InBN2 (space group P-4m2)
functional: PET-OMAD-S (machine-learned potential)
remark: doubtful: the cell and its end members may not have kept one structure
E_mix (ref. BN and InN, both F-43m): 598.2 meV/atom